Computed values

| compound | symmetry | case | method | substitution energy [eV] |
|---|---|---|---|---|
| HfZr3S6Se2 | P2/m, no. 10 | vanadium-for-zirconium substitution (site 3 of 3), 1 in 6 | rVV10 | 2.69 |